Simulation summary

[DFT-HSE06] Fe3 Ge2 Ti2 (R3m, No. 160): calculated band gap = 0.00 eV
[r2SCAN+U shifted to the HSE06 gap] Ce1 Cl6 K1 Sr1 (P3̄1c, No. 163): refractive index at 589 nm (across c) = 1.56, refractive index at 589 nm (along c) = 1.54
[r2SCAN shifted to the HSE06 gap] K3AlO3 (C2/m): refractive index at long wavelengths = 1.61, electronic permittivity = 2.58, refractive index at 589 nm = 1.63, birefringence at long wavelengths = 0.005, birefringence at 589 nm = 0.005, Abbe number = 44
[DFT-r2SCAN] wurtzite ZnO (P63mc): vibrational free energy (50 K) = 59 meV/atom, vibrational free energy (100 K) = 57 meV/atom, vibrational free energy (200 K) = 46 meV/atom, vibrational free energy (298 K) = 27 meV/atom, vibrational free energy (600 K) = -68 meV/atom, vibrational free energy (1000 K) = -251 meV/atom
[DFT-r2SCAN] Mo1 Se16 W7 (P6̄m2, No. 187): rms displacement along one axis (Se, 0 K) = 3.6 pm, rms displacement along one axis (Se, 300 K) = 7.4 pm, rms displacement along one axis (Mo, 0 K) = 3.1 pm, rms displacement along one axis (Mo, 300 K) = 6.6 pm, rms displacement along one axis (W, 0 K) = 2.7 pm, rms displacement along one axis (W, 300 K) = 6.6 pm
[r2SCAN+SOC] Al1 Au1 Sr2 (112̄0) (R3m, No. 160), thickness t = 6.7 Å (remark: doubtful: it includes the strain energy of another functional's geometry): surface energy = 0.68 J/m²
[DFT-r2SCAN] Ca1 Ge2 O10 Sr1 Ti2 (P2₁, No. 4), 600 K: frequency below which heat is carried (50%) = 69 cm-1, frequency below which heat is carried (90%) = 463 cm-1
[DFT-r2SCAN] Ag2Au2Sb (P4/mbm): states at the Fermi level per eV per atom of its element (Ag 4d) = 0.054, states at the Fermi level per eV per atom of its element (Au 5d) = 0.071, states at the Fermi level per eV per atom of its element (Sb 5s) = 0.044, states at the Fermi level per eV per atom of its element (Sb 5p) = 0.60
[r2SCAN+U] La1 O6 Pu1 Sr2 (P2₁/c, No. 14): sizes of spin moments (with spin-orbit coupling, Pu) = 2.60 μB
[r2SCAN+rVV10] Ca2 Cu1 Pd3 (0001) (R3̄m, No. 166): surface energy = 1.39 J/m²
[DFT-r2SCAN] SrYZn10 (Pmmm): absorption of a small sphere in water (400 to 700 nm) = 12 μm²/μm³, absorption of a small sphere in water (700 to 1350 nm) = 6.0 μm²/μm³
[WC] Mg1 O3 V1 (Cmcm, No. 63), point defect Sb_Mg, 1 out of 6 (remark: doubtful: it includes the strain energy of another functional's geometry): substitution energy = 5.89 eV